HISS predicts that BaCd2 (space group Imma) has a unit-cell volume (12 atoms) of 391.1 Å³.
r²SCAN gives TaNiIr2 (space group P4/mmm) a unit-cell volume (Z = 1) of 56.20 Å³.
HSE predicts that ordered Ba0.5Sr0.5O (space group R-3m) has a unit-cell volume (hexagonal axes) of 229.0 Å³, a number of atoms in the cell of 12 and a volume per atom of 19.08 Å³.
r²SCAN predicts that NaCe4S5 (space group I4/m) has a unit-cell volume of 487.8 Å³ and a number of atoms in the cell of 20.
MS-PBEl gives Sr3PbHf2O9 (space group P-3m1) a unit-cell volume (Z = 1) of 218.2 Å³.
r²SCAN predicts that ErNiAs (space group F-43m) has a unit-cell volume of 216.8 Å³ and a number of formula units Z of 4.
r²SCAN+U predicts that ZnV2O4 (space group I4_1/a) has a unit-cell volume (Z = 4) of 297.6 Å³.
vdW-DF3-opt1 predicts that tetragonal WO3 (space group P4/ncc) has a unit-cell volume of 214.6 Å³ and a number of formula units Z of 4.
rMS-RPBEl predicts that Y4Ir2AgAuC2 (space group I4/mmm) has a unit-cell volume (Z = 2) of 388.7 Å³.
GGA-PBEsol gives ScMnRh2 (space group P4/mmm) a unit-cell volume of 58.67 Å³ and a number of formula units Z of 1.
r²SCAN predicts that Sn2CGe (space group P-4m2) has a unit-cell volume of 174.0 Å³ and a number of formula units Z of 2.
r²SCAN+rVV10 gives ZB InAs a unit-cell volume of 225.0 Å³ and a number of formula units Z of 4.
r²SCAN gives HgGa2S4 (space group P-42m) a unit-cell volume (7 atoms) of 160.0 Å³ and a volume per atom of 22.85 Å³.
r²SCAN+D4 predicts that C6H8N2O2 (space group P21/c) has a unit-cell volume (36 atoms) of 306.1 Å³ and a volume per atom of 8.502 Å³.
r²SCAN+U predicts that Na2Co5I12 (space group P2/m) has a unit-cell volume of 665.9 Å³ and a number of atoms in the cell of 19.
PET-OMAD-S (machine-learned potential) gives Na2Cd2SSe2 (space group C2/m) a unit-cell volume (14 atoms) of 367.8 Å³ and a volume per atom of 26.27 Å³.
r²SCAN gives CsRbH2 (space group P4/mmm) a unit-cell volume of 119.1 Å³ and a number of formula units Z of 1.
rVV10 gives SiGe3S8 (space group P1) a unit-cell volume of 290.6 Å³ and a number of formula units Z of 1.
PBE+D3(BJ) gives CuSnO2 (space group P4mm) a unit-cell volume (4 atoms) of 60.36 Å³ and a volume per atom of 15.09 Å³.
r²SCAN gives ordered CaGa1.5Al0.5 (space group Cm) a unit-cell volume of 255.4 Å³ and a number of atoms in the cell of 12.
r²SCAN predicts that TiZrO4 (space group Pmn21) has a unit-cell volume of 139.8 Å³ and a number of formula units Z of 2.
SevenNet-l3i5+D3(BJ) (machine-learned potential) gives Zr2PtS3Se3 (space group P3m1) a unit-cell volume of 193.4 Å³ and a number of formula units Z of 1.
HSE predicts that Ga4SbAsP2 (space group I-4) has a unit-cell volume of 366.6 Å³, a number of formula units Z of 2 and a volume per atom of 22.91 Å³.
PET-MAD-S 1.6+D3(BJ) (machine-learned potential) gives Hg3ZnSeTe3 (space group Pmm2) a unit-cell volume of 252.7 Å³ and a number of formula units Z of 1.